DFT results

Cd2Zn2Se3Te in R3m by r2SCAN+rVV10 → volume of the unit cell (hexagonal axes) 643.6 Å³, number of formula units Z 3
Dy5Tl4 in Cmce by GGA-PBE → volume of the unit cell (Z = 4) 1049 Å³